DFT results

| compound | symmetry | theory | conventional cell volume (Z = 4) [Å³] |
|---|---|---|---|
| CdLaAuGa | F-43m | SCAN | 358.9 |